Simulation summary

According to r²SCAN, B2 AlRu in Pm-3m has an average linear CTE at 300 K of 7.606 10⁻⁶/K, a thermodynamic Grüneisen parameter γth at 300 K of 1.803, a constant-pressure heat capacity at 300 K of 45.76 J/(mol K) and an entropy at 298.15 K of 50.40 J/(mol K).